Calculations on Sb5Se5S2 [C2/m] with r²SCAN+rVV10 yield an energy above hull of 87 meV/atom, a cohesive energy of 3.01 eV/atom, a states at Fermi level of 0.19 per eV per atom, an unenhanced Sommerfeld coefficient of 5.4 mJ/(mol K²), a density of 5.47 g/cm³ and a formation energy with spin-orbit coupling of -0.195 eV/atom.
Calculations on Co2NiPdAl4 [R-3m] with DFT (r2SCAN) yield an energy above hull of 35 meV/atom, a cohesive energy of 4.71 eV/atom, a states at Fermi level of 0.21 per eV per atom, an unenhanced Sommerfeld coefficient of 3.92 mJ/(mol K²) and a density of 6.55 g/cm³.
With DFT (r2SCAN), we obtain for Mg3IrPd2Ga3 [P-62m] an energy above hull of 46 meV/atom, a cohesive energy of 3.78 eV/atom, a states at Fermi level of 0.31 per eV per atom, an unenhanced Sommerfeld coefficient of 6.66 mJ/(mol K²), a density of 7.90 g/cm³ and a formation energy with spin-orbit coupling of -0.550 eV/atom.
Calculations on Fe4Pt5Ag [P4/mmm] with DFT (r2SCAN) yield an energy above hull of 11 meV/atom, a cohesive energy of 5.28 eV/atom, a states at Fermi level of 0.63 per eV per atom, an unenhanced Sommerfeld coefficient of 14.8 mJ/(mol K²), a density of 15.09 g/cm³ and a formation energy with spin-orbit coupling of -0.269 eV/atom.
Calculations on AuPd [P-6m2] with DFT (r2SCAN) yield an entropy at 298.15 K of 85.72 J/(mol K).
With DFT (r2SCAN), we obtain for VMnNi4 [C2/m] an energy above hull of 88 meV/atom, a cohesive energy of 4.58 eV/atom, a states at Fermi level of 0.81 per eV per atom, an unenhanced Sommerfeld coefficient of 11.52 mJ/(mol K²) and a density of 8.39 g/cm³.
Measurements on AmI3 (Cmcm) find a density of 6.9 g/cm³ (orthorhombic, 298 K). With r²SCAN+rVV10, we obtain for AmI3 [Cmcm] an energy above hull of 0.0 meV/atom, a cohesive energy of 3.10 eV/atom, a states at Fermi level of 0.64 per eV per atom, an unenhanced Sommerfeld coefficient of 6.04 mJ/(mol K²), a density of 6.92 g/cm³ and a formation energy with spin-orbit coupling of -1.360 eV/atom.
Calculations on Zr2MnIn [P4/mmm] with PBEsol+DMFT yield an electronic heat capacity coefficient γ of 5.252 mJ/(mol K²).
Calculations on La2Zn2Ge3 [Cmcm] with DFT (r2SCAN) yield an energy above hull of 85 meV/atom, a cohesive energy of 3.83 eV/atom, a states at Fermi level of 0.45 per eV per atom, an unenhanced Sommerfeld coefficient of 7.35 mJ/(mol K²) and a density of 6.82 g/cm³.
With r²SCAN+rVV10, we obtain for BaAgZnBi2 [I-4m2] an energy above hull of 95 meV/atom, a cohesive energy of 2.85 eV/atom, a states at Fermi level of 0.35 per eV per atom, an unenhanced Sommerfeld coefficient of 4.15 mJ/(mol K²), a density of 8.37 g/cm³ and a formation energy with spin-orbit coupling of -0.417 eV/atom.
With r²SCAN+U, we obtain for Ce3BiO4 [P4/mmm] an energy above hull of 2 meV/atom, a states at Fermi level of 0.60 per eV per atom, an unenhanced Sommerfeld coefficient of 11.28 mJ/(mol K²), a density of 7.41 g/cm³ and a states at Fermi level with spin-orbit coupling of 0.51 per eV per atom.
Calculations on Sc4HfTiIn6 [I4/mmm] (+2.25% biaxial strain in the (001) plane) with PBEsol+DMFT yield an electronic heat capacity coefficient γ of 33.82 mJ/(mol K²).
With DFT (r2SCAN), we obtain for Nb3MnB7 [Cmcm] an energy above hull of 28 meV/atom, a cohesive energy of 6.67 eV/atom, a states at Fermi level of 0.27 per eV per atom, an unenhanced Sommerfeld coefficient of 7.0 mJ/(mol K²) and a density of 6.77 g/cm³.
With DFT (r2SCAN), we obtain for NbZn2Al [P4/mmm] an energy above hull of 0.0 meV/atom, a cohesive energy of 3.57 eV/atom, a states at Fermi level of 0.21 per eV per atom, an unenhanced Sommerfeld coefficient of 2.00 mJ/(mol K²) and a density of 6.93 g/cm³.
Calculations on CdAl4O7 [C2/c] with DFT (r2SCAN) yield an isochoric heat capacity (50 K) of 25 J/(mol K), an isochoric heat capacity (100 K) of 72 J/(mol K), an isochoric heat capacity (200 K) of 149 J/(mol K), an isochoric heat capacity (298 K) of 199 J/(mol K), an isochoric heat capacity (600 K) of 265 J/(mol K) and an isochoric heat capacity (1000 K) of 286 J/(mol K).
With DFT (r2SCAN), we obtain for NbNiIrAl [I-4m2] an energy above hull of 56 meV/atom, a cohesive energy of 6.07 eV/atom, a states at Fermi level of 0.13 per eV per atom, an unenhanced Sommerfeld coefficient of 1.24 mJ/(mol K²), a density of 10.76 g/cm³ and a formation energy with spin-orbit coupling of -0.619 eV/atom.